Calculated properties

formula & space group & theory & electron IMFP at 5 eV (G0W0) [nm] & inelastic lifetime τ of 2 eV holes in the G0W0 approximation [fs] \\
\hline
In$_3$S$_4$ & Fd$\bar{3}$m & G0W0@r2SCAN & 0.62 & 4.0 \\